crystal	functional	electron barrier [eV]
Ir(111) on ZrSiO₄(100)	r2SCAN+rVV10 with HSE06 band edges	2.54